With r2SCAN, we obtain for LiSr2(CN2)Br3 in Fd-3m a unit-cell volume (Z = 16) of 3132 Å³.
Calculations on Ni2CuSn in Fm-3m with r2SCAN yield a unit-cell volume of 207.0 Å³ and a number of formula units Z of 4.
With LDA, we obtain for Sn2AsF in Pmn21 a unit-cell volume of 188.5 Å³ and a number of formula units Z of 2.
With PBEsol, we obtain for LiNbSe3 in C2 a unit-cell volume of 209.5 Å³ and a number of formula units Z of 2.
Calculations on BaSrPdAg in F-43m with HISS yield a unit-cell volume of 490.4 Å³ and a number of formula units Z of 4.
With PBEsol, we obtain for Ti3AlN in Pm-3m a unit-cell volume (Z = 1) of 68.20 Å³.
With HSE06+D3, we obtain for SrSnSeS2 in Pnma a unit-cell volume (20 atoms) of 453.4 Å³.
With PBEsol, we obtain for SiGeS4 in P222_1 a unit-cell volume of 270.1 Å³ and a number of formula units Z of 2.
Calculations on Ti2HfC in P6_3/mmc with HSE06 yield a unit-cell volume of 122.0 Å³, a number of formula units Z of 2 and a volume per atom of 15.25 Å³.
With EAM (force field), we obtain for Ni3W in Pm-3m a unit-cell volume (Z = 1) of 46.75 Å³.
Calculations on WMo2Cr in F-43m with r2SCAN yield a unit-cell volume (16 atoms) of 236.5 Å³.
With r2SCAN, we obtain for HgIn in I41md a unit-cell volume of 208.7 Å³ and a number of atoms in the cell of 8.
Calculations on NaAgIn2Se4 in I-4 with r2SCAN yield a unit-cell volume (16 atoms) of 468.6 Å³.
With SCAN, we obtain for K2AcBiTe4 in P2/m a unit-cell volume of 314.4 Å³, a number of atoms in the cell of 8 and a volume per atom of 39.30 Å³.
Calculations on In2AlN3 in P3m1 with PBEsol yield a unit-cell volume (Z = 2) of 164.6 Å³.
Calculations on NiO2 in I41/amd with r2SCAN+rVV10 yield a unit-cell volume (Z = 4) of 115.9 Å³.
Calculations on gamma'-MoC in P63/mmc with HSEsol yield a unit-cell volume (8 atoms) of 80.64 Å³.
With SOGGA, we obtain for Mo5Sn in Cmmm a unit-cell volume of 190.7 Å³ and a number of formula units Z of 2.
Calculations on NaScTi2O6 in R-3 with r2SCAN yield a unit-cell volume (hexagonal axes) of 686.4 Å³ and a number of atoms in the cell of 60.
With r2SCAN, we obtain for ThTaN3 in Pm-3m a unit-cell volume of 66.15 Å³ and a number of atoms in the cell of 5.
With LDA, we obtain for W2Ti3C5 in P-6m2 a unit-cell volume of 102.4 Å³ and a number of atoms in the cell of 10.
With r2SCAN, we obtain for LaB2O4F in Pbca a unit-cell volume of 765.4 Å³ and a number of atoms in the cell of 64.
With r2SCAN, we obtain for Ag8InAl6TcF32 in P-1 a unit-cell volume (48 atoms) of 589.4 Å³.
Calculations on C6H8Cl2CuN2 in C2/m with r2SCAN+rVV10 yield a unit-cell volume of 779.0 Å³ and a number of atoms in the cell of 76.
Calculations on Ba2Sr6Ca in C2/m with PET-OMat-S (machine-learned potential) yield a unit-cell volume (18 atoms) of 998.8 Å³ and a volume per atom of 55.49 Å³.
With PET-MAD-S 1.6 (machine-learned potential), we obtain for ordered Ti0.5Zr0.5C in P6_3mc a unit-cell volume (8 atoms) of 106.6 Å³ and a volume per atom of 13.33 Å³.
With PBE, we obtain for LiFe6P4 in P-6m2 a unit-cell volume (Z = 1) of 125.1 Å³ and a volume per atom of 11.37 Å³.
Calculations on TbSc4S5 in R-3m with r2SCAN yield a unit-cell volume (hexagonal axes, 30 atoms) of 551.1 Å³ and a volume per atom of 18.37 Å³.
With PET-OMAD-S (machine-learned potential), we obtain for Mg4Se3O in Pm-3m a unit-cell volume (8 atoms) of 143.6 Å³ and a volume per atom of 17.95 Å³.
Calculations on In3Te4 in R-3m with r2SCAN+rVV10 yield a unit-cell volume (hexagonal axes, Z = 3) of 650.6 Å³ and a volume per atom of 30.98 Å³.
With PET-OMat-S (machine-learned potential), we obtain for Ta2MoLi in Fm-3m a unit-cell volume (16 atoms) of 262.4 Å³.
With LDA, we obtain for RuNi3Si2 in P4mm a unit-cell volume (6 atoms) of 67.92 Å³.